Simulation summary

r2SCAN run on johachidolite CaAlB3O7 finished: vibrational entropy (50 K) = 4 J/(mol K), vibrational entropy (100 K) = 19 J/(mol K), vibrational entropy (200 K) = 68 J/(mol K), vibrational entropy (298 K) = 122 J/(mol K), vibrational entropy (600 K) = 268 J/(mol K), vibrational entropy (1000 K) = 402 J/(mol K)
r2SCAN+rVV10 run on AlSe [C2/m] finished: vibrational entropy (50 K) = 7.4 J/(mol K), vibrational entropy (100 K) = 20.8 J/(mol K), vibrational entropy (200 K) = 43.8 J/(mol K), vibrational entropy (298 K) = 60.8 J/(mol K), vibrational entropy (600 K) = 93.6 J/(mol K), vibrational entropy (1000 K) = 118.6 J/(mol K)
r2SCAN run on CsLuW2O8 [P2/c] finished: vibrational entropy (50 K) = 36 J/(mol K), vibrational entropy (100 K) = 96 J/(mol K), vibrational entropy (200 K) = 200 J/(mol K), vibrational entropy (298 K) = 283 J/(mol K), vibrational entropy (600 K) = 461 J/(mol K), vibrational entropy (1000 K) = 605 J/(mol K)
r2SCAN run on Cu2MgSiS4 [I-42m] finished: vibrational entropy (50 K) = 21.6 J/(mol K), vibrational entropy (100 K) = 68.0 J/(mol K), vibrational entropy (200 K) = 152.8 J/(mol K), vibrational entropy (298 K) = 217.6 J/(mol K), vibrational entropy (600 K) = 346.4 J/(mol K), vibrational entropy (1000 K) = 446.4 J/(mol K)
r2SCAN+U run on Mn2Ge3O8 [C2/m] finished: vibrational entropy (50 K) = 9 J/(mol K), vibrational entropy (100 K) = 43 J/(mol K), vibrational entropy (200 K) = 130 J/(mol K), vibrational entropy (298 K) = 213 J/(mol K), vibrational entropy (600 K) = 403 J/(mol K), vibrational entropy (1000 K) = 559 J/(mol K)
r2SCAN run on A15 vanadium-gallium (V3Ga) finished: vibrational entropy (50 K) = 5.2 J/(mol K), vibrational entropy (100 K) = 28.0 J/(mol K), vibrational entropy (200 K) = 76.4 J/(mol K), vibrational entropy (298 K) = 111.6 J/(mol K), vibrational entropy (600 K) = 178.4 J/(mol K), vibrational entropy (1000 K) = 228.8 J/(mol K)
r2SCAN run on BaMnP2S8 [P-3] finished: vibrational entropy (50 K) = 35 J/(mol K), vibrational entropy (100 K) = 110 J/(mol K), vibrational entropy (200 K) = 242 J/(mol K), vibrational entropy (298 K) = 340 J/(mol K), vibrational entropy (600 K) = 534 J/(mol K), vibrational entropy (1000 K) = 683 J/(mol K)
r2SCAN+rVV10 run on BaAl2S4 [P4/nbm] finished: vibrational entropy (50 K) = 21.0 J/(mol K), vibrational entropy (100 K) = 62.3 J/(mol K), vibrational entropy (200 K) = 136.5 J/(mol K), vibrational entropy (298 K) = 193.2 J/(mol K), vibrational entropy (600 K) = 305.2 J/(mol K), vibrational entropy (1000 K) = 392.7 J/(mol K)
r2SCAN+rVV10 run on Sr6Te5Se [C2/m] finished: vibrational entropy (50 K) = 88 J/(mol K), vibrational entropy (100 K) = 232 J/(mol K), vibrational entropy (200 K) = 420 J/(mol K), vibrational entropy (298 K) = 535 J/(mol K), vibrational entropy (600 K) = 743 J/(mol K), vibrational entropy (1000 K) = 895 J/(mol K)
r2SCAN run on LaCu2O4 [I4_1/a] finished: vibrational entropy (50 K) = 9.1 J/(mol K), vibrational entropy (100 K) = 35.0 J/(mol K), vibrational entropy (200 K) = 93.8 J/(mol K), vibrational entropy (298 K) = 144.2 J/(mol K), vibrational entropy (600 K) = 252.0 J/(mol K), vibrational entropy (1000 K) = 338.1 J/(mol K)
r2SCAN run on BaAs2O6 [P-31m] finished: vibrational entropy (50 K) = 12.6 J/(mol K), vibrational entropy (100 K) = 41.4 J/(mol K), vibrational entropy (200 K) = 102.6 J/(mol K), vibrational entropy (298 K) = 158.4 J/(mol K), vibrational entropy (600 K) = 287.1 J/(mol K), vibrational entropy (1000 K) = 394.2 J/(mol K)
r2SCAN+rVV10 run on W2Te3Se [Pm] finished: vibrational entropy (50 K) = 25.8 J/(mol K), vibrational entropy (100 K) = 79.2 J/(mol K), vibrational entropy (200 K) = 163.2 J/(mol K), vibrational entropy (298 K) = 219.0 J/(mol K), vibrational entropy (600 K) = 321.0 J/(mol K), vibrational entropy (1000 K) = 396.6 J/(mol K)
r2SCAN run on Hf5ZnSb3 [P6_3/mcm] finished: vibrational entropy (50 K) = 41.4 J/(mol K), vibrational entropy (100 K) = 130.5 J/(mol K), vibrational entropy (200 K) = 261.9 J/(mol K), vibrational entropy (298 K) = 346.5 J/(mol K), vibrational entropy (600 K) = 500.4 J/(mol K), vibrational entropy (1000 K) = 613.8 J/(mol K)
r2SCAN+rVV10 run on triniobium octabromide (Nb3Br8) [P-3m1] finished: vibrational entropy (50 K) = 47 J/(mol K), vibrational entropy (100 K) = 141 J/(mol K), vibrational entropy (200 K) = 292 J/(mol K), vibrational entropy (298 K) = 393 J/(mol K), vibrational entropy (600 K) = 579 J/(mol K), vibrational entropy (1000 K) = 717 J/(mol K)
r2SCAN run on ScNi4As2 [P4_2/mnm] finished: vibrational entropy (50 K) = 14.0 J/(mol K), vibrational entropy (100 K) = 60.9 J/(mol K), vibrational entropy (200 K) = 149.1 J/(mol K), vibrational entropy (298 K) = 211.4 J/(mol K), vibrational entropy (600 K) = 328.3 J/(mol K), vibrational entropy (1000 K) = 416.5 J/(mol K)
r2SCAN run on CdSO4·H2O [P21/c] finished: vibrational entropy (50 K) = 17.1 J/(mol K), vibrational entropy (100 K) = 48.6 J/(mol K), vibrational entropy (200 K) = 105.3 J/(mol K), vibrational entropy (298 K) = 151.2 J/(mol K), vibrational entropy (600 K) = 258.3 J/(mol K), vibrational entropy (1000 K) = 353.7 J/(mol K); vs experiment: standard entropy 154 J/(mol K) for CdSO4(H2O) (monoclinic, 298 K)